Simulation summary

* La2Rh7 in R-3m, La 3d core level, reference: fcc lanthanum, in space group 225: DFT-r2SCAN initial state part of the shift -1.27 eV